Q: What does r2SCAN with HSE06 band edges give for a substitutional Fe impurity at the Mg site (Fe_Mg) in Mg4Sb2O9 [No. 165] (Wyckoff 4d, x = 1/3, y = 2/3, z = 0.31)?
A: The zero-phonon line energy E_ZPL for capture of a hole by the defect with charge 0 is 3.42 eV, the d_FC (hole capture, initial charge state 0) is 0.90 eV, the average phonon energy ⟨ħω⟩ for hole trapping at a defect of charge 0 is 72 meV, the Huang–Rhys factor S (lower bound, hole capture, q = 0) is 12.5, the classical barrier for nonradiative hole capture in charge state 0 is 1.75 eV and the luminescence band maximum for radiative capture of a hole by the defect with charge 0 is 2.52 eV.

Q: What does r2SCAN+rVV10 with HSE06 band edges give for Ni(111) on BaO-ended BaZrO3(001) (cubic perovskite structure)?
A: The n-type Schottky barrier height is 1.83 eV.

Q: What does r²SCAN give for Ti6Sb2P [No. 189]?
A: The interband part of Im ε(ω) at a photon energy of 0.5 eV is 56, the interband part of Im ε(ω) at a photon energy of 0.75 eV is 37, the interband part of Im ε(ω) at a photon energy of 1 eV is 35, the interband part of Im ε(ω) at a photon energy of 1.25 eV is 38, the interband part of Im ε(ω) at a photon energy of 1.5 eV is 39 and the interband part of Im ε(ω) at a photon energy of 2 eV is 17.

Task: estimate the r2SCAN+SOC result for RbIn3Br4 [Cmmm].
Answer: valence-band spin splitting Δ_v 0.00 meV, valence-band spin-splitting coefficient α 0.00 eV Å, conduction-band spin splitting Δ_c 0.00 meV and spin-splitting coefficient α for conduction electrons 0.00 eV Å

Q: What does HSE06+SOC give for holes in Zn(AsF6)F [Imma]?
A: The thermopower S with 1e+18 carriers/cm³ at 900 K is 750 uV/K, the thermopower S with 1e+19 carriers/cm³ at 900 K is 551 uV/K, the thermopower S with 1e+20 carriers/cm³ at 900 K is 353 uV/K and the thermopower S with 1e+21 carriers/cm³ at 900 K is 158 uV/K.

Task: estimate the r²SCAN result for La3Y13O24 [No. 5] (remark: signs depend on the cell's orientation).
Answer: optical-phonon contribution to the Pockels tensor element r32 -0.40 pm/V, optical-phonon contribution to the Pockels tensor element r61 0.23 pm/V, optical-phonon contribution to the Pockels tensor element r12 0.22 pm/V, optical-phonon contribution to the Pockels tensor element r43 -0.15 pm/V, optical-phonon contribution to the Pockels tensor element r22 -0.13 pm/V and optical-phonon contribution to the Pockels tensor element r41 0.01 pm/V

Task: estimate the r²SCAN result for the (211) surface of MnCuGa [Imma].
Answer: specific surface energy 1.2 J/m²

Q: What does MACE-MPA-0 (machine-learned potential) give for L12 Pt3Sn [No. 221] ((111) plane strained biaxially by -0.5%)?
A: The minimum optical phonon frequency ω_min at the Γ point (imaginary modes negative) is 80.41 1/cm.

Task: estimate the r2SCAN with HSE06 band edges result for a substitutional Sr impurity at the K site (Sr_K) in KGaH4 [No. 62].
Answer: (+/-) thermodynamic transition level above the valence band edge 4.92 eV, (+/-) thermodynamic transition level below the conduction band edge 1.32 eV, (-/3-) thermodynamic transition level above the valence band edge 5.96 eV and (-/3-) thermodynamic transition level below the conduction band edge 0.28 eV

Task: estimate the r2SCAN+rVV10 result for Tl3Mn2HfSe6 [No. 12].
Answer: d_NN(Hf–Se) 2.68 Å, d_NN(Mn–Se) 2.68 Å and d_NN(Tl–Se) 3.20 Å

Q: What does r2SCAN+rVV10 give for SbPO4 [No. 11]?
A: The density ρ is 4.46 g/cm3, the ΔE vs. competing phases is -73 meV/atom and the cohesive energy is 5.02 eV per atom.
When SbPO4 (P21/m) is measured, the density is 4.45 g/cm³ (X-ray density).

Task: estimate the r²SCAN result for Li2BeSiSe4 [No. 82].
Answer: r2SCAN band gap before spin-orbit correction 3.14 eV